DFT results

With HSE06+D3(BJ), we obtain for C₁₆H₂₂Br₆F₂As₂Sn (P1̄) a lowest ω_opt(Γ) (< 0 if imaginary) of 23.75 cm^-1.
With DFT-HSE06, we obtain for AlMo₃ (Immm) a lowest ω_opt(Γ) (< 0 if imaginary) of 176.6 cm^-1.